First-principles data

Within r²SCAN, orthorhombic Nb8Ge in Fmmm is found to have a superconducting energy gap of 1.0 meV, a relative spread of the superconducting gap of 35 %, a London penetration depth λL of 75 nm, a coherence length ξ of 38 nm, a phonon-enhanced Sommerfeld coefficient of 30 mJ/(K² mol of formula units) and a Fermi-level density of states g(EF) summed over spin of 0.76 per eV per atom. tetragonal SrAg4In8 in I4/mmm was studied in r²SCAN, where its superconducting energy gap equals 0.13 meV, its London penetration depth λL equals 47 nm, its coherence length ξ equals 950 nm, its phonon-enhanced Sommerfeld coefficient equals 15 mJ/(K² mol of formula units), its Fermi-level density of states g(EF) summed over spin equals 0.31 per eV per atom and its intraband plasma frequency Ωp equals 5.3 eV. Within r²SCAN, tetragonal RhIn3 in P4_2/mnm is found to have a superconducting energy gap of 0.028 meV, a London penetration depth λL of 91 nm, a coherence length ξ of 2900 nm, a phonon-enhanced Sommerfeld coefficient of 2.5 mJ/(K² mol of formula units), a Fermi-level density of states g(EF) summed over spin of 0.19 per eV per atom and an intraband plasma frequency Ωp of 2.6 eV. Within r²SCAN, A15 V3Sb in Pm-3n is found to have a superconducting energy gap of 0.19 meV, a relative spread of the superconducting gap of 66 %, a London penetration depth λL of 130 nm, a coherence length ξ of 150 nm, a phonon-enhanced Sommerfeld coefficient of 6.4 mJ/(K² mol of formula units) and a Fermi-level density of states g(EF) summed over spin of 0.46 per eV per atom.